{"compound": "Mo6Fe3NiN2", "space_group": "P21", "method": "r²SCAN", "formation energy per atom [eV/atom]": -0.17}
{"compound": "YbIn3", "space_group": "Pm-3m", "method": "r2SCAN0", "formation energy per atom [eV/atom]": -0.46}
{"compound": "La6BiS12", "space_group": "R-3", "method": "GGA-PBEsol", "formation energy per atom [eV/atom]": -1.72}
{"compound": "MgY2Cd", "space_group": "P4mm", "method": "HSE06", "remark": "doubtful: it includes the strain energy of another functional's geometry", "formation energy per atom [eV/atom]": -0.16}